Simulation summary

Q: What does DFT-LDA give for Ga₁₀Al₆PSe₁₃S₂ in Pm, no. 6 (close pair) (remark: doubtful: it includes the strain energy of another functional's geometry)?
A: The pair interaction energy E_int (negative values indicate attraction) is -0.300 eV.

Q: What does HSEsol give for Sc₂Mo₂Cr₇Co in Cmm2, no. 35 (close pair) (remark: doubtful: it includes the strain energy of another functional's geometry)?
A: The pair interaction energy E_int (negative values indicate attraction) is -0.268 eV.

Q: What does r2SCAN-L give for Sr₃V₂AsO₇ in Cm, no. 8 (close pair) (remark: doubtful: it includes the strain energy of another functional's geometry)?
A: The pair interaction energy E_int (negative values indicate attraction) is -2.245 eV.

Q: What does r2SCAN meta-GGA give for Sn3InGe11C3 in P1 (far pair) (remark: doubtful: the cells may differ in a second way, such as a distortion that only some of them made, so their differences needn't come from the stated change)?
A: The pair interaction energy E_int (negative values indicate attraction) is -1.127 eV.

Task: estimate the SevenNet-l3i5 (machine-learned potential) result for Ta₇BiGa₄C₄ in Cm, no. 8 (close pair).
Answer: pair interaction energy E_int (negative values indicate attraction) -1.207 eV

Task: estimate the MACE-MPA-0 (machine-learned potential) result for ZrV₇C₄S₄ in P3̄m1, no. 164 (middle pair).
Answer: pair interaction energy E_int (negative values indicate attraction) 0.291 eV

Task: estimate the r2SCAN meta-GGA result for Nb4TaIr11 in Amm2 (close pair) (remark: doubtful).
Answer: pair interaction energy E_int (negative values indicate attraction) 0.343 eV